Computed values

HfCoCuAl [Pmm2] / DFT-LDA / conventional cell volume (4 atoms) 54.44 Å³
K4(HNO3)3(NO3)4 [P1] / r²SCAN+rVV10 / unit cell volume 930.3 Å³ / number of formula units Z 2
N [Cmcm] / r²SCAN+D3(BJ) / unit cell volume (8 atoms) 155.4 Å³
Fe-Pt-Ni compound FePt₂Ni [P4/mmm] / EAM (force field) / unit cell volume (Z = 1) 50.82 Å³
potassium mercury tin fluoride (KHgSnF₆) [P1] / r2SCAN meta-GGA / unit cell volume 327.8 Å³ / number of atoms in the cell 18
paraelectric LiNbO₃ / r²SCAN+D3(BJ) / volume of the conventional unit cell (hexagonal axes) 315.4 Å³ / number of formula units Z 6
tantalum niobium silicide (Ta₂NbSi) [Ama2] / DFT (PBEsol) / unit-cell volume 260.4 Å³ / number of formula units Z 4
Al₆BAs₇ [R3m] / r2SCAN meta-GGA / unit cell volume (hexagonal axes) 909.5 Å³ / number of atoms in the cell 42
Hf-Cu-Zn compound Hf₃Cu₂Zn [P4/mmm] / HSE06 hybrid DFT / conventional cell volume (Z = 1) 104.6 Å³
zirconium nickel silicide (ZrNiSi₂) [Pmc2₁] / MACE-MPA-0 (machine-learned potential) / volume of the unit cell 119.7 Å³ / number of atoms in the cell 8
TaSn₄S₇Se₃ [P3m1] / rev-vdW-DF2 / volume of the unit cell (15 atoms) 347.2 Å³
lithium tin germanide (Li₃SnGe₂) [Cmmm] / rev-vdW-DF2 / unit cell volume (Z = 2) 208.8 Å³ / volume per atom 17.40 Å³
LiVS2 [P31m] / r²SCAN+rVV10 / unit cell volume (12 atoms) 186.4 Å³
CrB-type CaSi / PET-OMat-S (machine-learned potential) / volume of the unit cell 190.3 Å³ / number of formula units Z 4 / volume per atom 23.79 Å³
Al₂GeS [I4̄2d] / r2SCAN meta-GGA / unit cell volume 349.3 Å³ / number of atoms in the cell 16 / volume per atom 21.83 Å³
platinum gallium oxide (PtGaO₄) [I4₁md] / r2SCAN meta-GGA / unit-cell volume 249.8 Å³ / number of formula units Z 4
HfTi2IrAu2Al3 [Amm2] / optB88-vdW / cell volume V (Z = 2) 308.0 Å³ / volume per atom 17.11 Å³
Y-Zn-Cd-In compound Y₃Zn₂CdIn₆ [C2/m] / r2SCAN meta-GGA / unit cell volume (Z = 2) 549.7 Å³
copper tin antimonide (CuSnSb₂) [Cmmm] / PET-MAD-S 1.6 (machine-learned potential) / unit-cell volume 192.5 Å³ / number of atoms in the cell 8 / volume per atom 24.07 Å³
CoPdIrO6 [P-31c] / r²SCAN+U / unit cell volume (18 atoms) 193.3 Å³
Ba2RhTaO6 [Fm-3m] / r2SCAN meta-GGA / volume of the conventional unit cell 533.1 Å³ / number of formula units Z 4
cubic CoSe₂ [Pa3̄] / DFT-LDA / cell volume 183.6 Å³ / number of atoms in the cell 12
SnGeSe2 [R-3m] / DFT (PBE) / cell volume V (hexagonal axes) 302.8 Å³ / number of formula units Z 3
In5AlSb6 [R3] / r2SCAN meta-GGA / unit cell volume (hexagonal axes, 36 atoms) 1229 Å³ / volume per atom 34.14 Å³